Nb2InB (space group P63/mmc, no. 194)
functional: r2SCAN
lowest principal value of ρe-ph at 300 K from r2SCAN with any correction for spin-orbit interaction: 21.25 μΩ-cm

LiNi4Be3 (space group Im-3m), spin-orbit: if heavy
functional: r2SCAN
lowest principal value of ρe-ph at 300 K from r2SCAN with any correction for spin-orbit interaction: 4.30 μΩ-cm
ρ_max/ρ_min over directions (r2SCAN, SOC-corrected where applicable): 1.00
phonon-limited resistivity at 77 K from the Ziman formula (r2SCAN, including any spin-orbit correction): 0.37 μΩ-cm
phonon-limited TCR at 300 K (r2SCAN, including any SOC correction): 0.434 % per K
τ_Drude (300 K, r2SCAN, SOC-corrected where applicable): 36.8 fs
ħω_p (r2SCAN, incl. any SOC correction): 5.56 eV